Simulation summary

Calculations on Pm-3m HoTl(110) on I-42d SiO2(110) with r2SCAN+rVV10 yield a shortest distance across of 2.07 Å.
Calculations on Ir₃VHf₂ in R3̄m with r2SCAN yield a states at the Fermi level per eV per atom of its element (Hf 5d) of 0.89, a states at the Fermi level per eV per atom of its element (V 3d) of 0.98 and a states at the Fermi level per eV per atom of its element (Ir 5d) of 0.43.
Calculations on Pb2O(SO4) in C2/m with r2SCAN yield an electrons per atom (filled shells, Pb 6s) of 1.8, a band centre from the valence band top (filled shells, Pb 6s) of -5.15 eV, an electrons per atom (filled shells, Pb 6p) of 0.9, a band centre from the valence band top (filled shells, Pb 6p) of -2.95 eV, an electrons per atom (filled shells, S 3p) of 1.2 and a band centre from the valence band top (filled shells, S 3p) of -6.55 eV.
Calculations on CoNi7Pt4 in P-1 with r2SCAN yield a sizes of spin moments (with spin-orbit coupling, Co) of 2.12 μB, a sizes of spin moments (with spin-orbit coupling, Ni) of 0.89 μB, a sizes of spin moments (with spin-orbit coupling, Pt) of 0.34 μB and a net spin moment (with spin-orbit coupling) of 9.03 μB per formula unit.
With r2SCAN shifted to the HSE06 gap, we obtain for Cu₂AgAsS₄ in I4̄2m a calculated onset above band gap of 0.05 eV, an onset of direct absorption at 10 per μm of 1.82 eV, a direct absorption at 589 nm of 44 per μm and an efficiency of an ideal solar cell 0.5 μm thick by direct absorption of 31.5 %.
With r2SCAN, we obtain for Co₅Y₁₂Ge in Immm an energy of formation of -0.2 eV/atom.
Calculations on AsPO₅ in P2₁2₁2₁ with r2SCAN yield a gap slope with pressure of 121 meV/GPa, a calculated gap slope with log volume of -13.7 eV and a hydrostatic bulk modulus of 113 GPa.
With r2SCAN+rVV10, we obtain for Y₂BaSe₃ in P3̄m1 a daylight through a 10 nm film of 88 %, a width of hyperbolic range of 0.00 eV and a mean interband ε2 from 800 to 2500 nm of 12.
With r2SCAN+rVV10, we obtain for the Nb (110)/KBr (001) (rock salt type) interface (remark: this method failed a lab check: a work of adhesion's change between two substrates) a work of separation of 0.46 J/m², a work of adhesion (at most twice the metal's surface energy) of 0.46 J/m² and a contact angle of 145 degrees.
With r2SCAN, we obtain for PtScY in P6̄2m a shear modulus of 23.0 GPa, a Young's modulus of 63.7 GPa, a Poisson ratio of 0.39, a density of 8.06 g/cm³, a hydrostatic bulk modulus of 93.2 GPa and a universal anisotropy index of 0.35.
Calculations on Ir₃La₂Si₅ in Ibam with r2SCAN yield an interband ε2 (0.5 eV) of 68, an interband ε2 (0.75 eV) of 35, an interband ε2 (1 eV) of 24, an interband ε2 (1.25 eV) of 25, an interband ε2 (1.5 eV) of 18 and an interband ε2 (2 eV) of 13.
With r2SCAN, we obtain for LaAg2PuO2Te2 in P4mm a largest spin moment within a sphere of 4.38 μB.